Computed values

trigonal nickel beryllium silicide (Ni3Be2Si) (P-3m1, No. 164), (10-12) surface, spin-paired calculation by GGA-PBEsol -> surface energy σ 2.10 J/m2
calcite-type BFeO3, (01-12) surface, half a plane of BO termination above O by r2SCAN+U -> surface energy σ 1.12 J/m2
CrVMoO7 (P-1), (011) surface, ending in O over O, V and O by r2SCAN+U -> surface energy σ 0.69 J/m2
monoclinic calcium iridium niobium oxide (Ca7Ir16NbO48) (C2/m, No. 12), (010) surface by r²SCAN -> surface energy σ 0.79 J/m2
orthorhombic Mg2Pd5Al intermetallic (Pbam, No. 55), (201) surface by r²SCAN -> surface energy σ 1.49 J/m2
rhombohedral ordered Cd0.5Zn0.5Te0.5Se0.5 (R3m, No. 160), (11-20) surface by r2SCAN+rVV10 -> surface energy σ 0.45 J/m2
rhombohedral barium gadolinium oxide (Ba3Gd4O9) (R32, No. 155), (10-11) surface, O termination above BaO by r²SCAN -> surface energy σ 1.17 J/m2
orthorhombic ordered Cd0.5Zn0.5Sb2 (F222, No. 22), (131) surface by r2SCAN+rVV10 -> surface energy σ 0.49 J/m2
rhombohedral copper chromium sulfide (CuCrS2) (R3m, No. 160), (10-11) surface by r²SCAN (remark: may be polar) -> surface energy σ 0.73 J/m2
monoclinic B4C (Cm, No. 8), (10-1) surface by r²SCAN (remark: may be polar) -> surface energy σ 3.49 J/m2
cubic samarium indium carbide (Sm3InC) (Pm-3m, No. 221), (110) surface by r²SCAN -> surface energy σ 1.14 J/m2
monoclinic tin titanium oxide (SnTiO3) (P21/m, No. 11), (010) surface, 3.7 Å slab by r2SCAN+rVV10 -> surface energy σ 0.58 J/m2
tetragonal Mg3ScNi4 intermetallic (P4/mmm, No. 123), (110) surface, 10.9 Å slab by r²SCAN -> surface energy σ 1.38 J/m2
La2MgGeO6 (R-3), (01-15) surface by r²SCAN -> surface energy σ 1.43 J/m2
monoclinic Zr6Mn7 intermetallic (C2/m, No. 12), (001) surface by r2SCAN+rVV10 -> surface energy σ 2.15 J/m2
orthorhombic BaITe (Immm, No. 71), (010) surface, 9.7 Å slab by HSE -> surface energy σ 0.10 J/m2